Calculated properties

Formula & Space group & Theory & Result \\
\hline
MnCoPd$_3$Fe$_3$ & Pmm2, orthorhombic & SevenNet-l3i5 (machine-learned potential) & unit-cell volume (8 atoms) 108.3 Å³ \\
lanthanum tantalate (LaTaO$_4$) & Cmc2$_1$, orthorhombic & MACE-MPA-0 (machine-learned potential) & volume of the unit cell 337.7 Å³; number of formula units Z 4 \\
TaZrN$_2$ & P$\bar{6}$, hexagonal & PET-MAD-S 1.6 (machine-learned potential) & unit cell volume (12 atoms) 145.3 Å³ \\
SrAl$_2$Ge$_2$ & P$\bar{3}$m1, trigonal & r2SCAN & volume of the unit cell (Z = 1) 115.5 Å³ \\
HfSi2 & P6222 & PBEsol & cell volume 141.9 Å³; number of formula units Z 3 \\
HfIr5Al4 & P4/mmm & PET-OMat-S (machine-learned potential) & conventional cell volume (10 atoms) 144.3 Å³ \\
Na$_5$Mo$_3$S$_8$ & R3m, rhombohedral & r2SCAN & unit cell volume (hexagonal axes, 48 atoms) 869.3 Å³ \\
BaLa$_2$CaS$_5$ & I4/mcm, tetragonal & r2SCAN & unit cell volume (36 atoms) 962.3 Å³; volume per atom 26.73 Å³ \\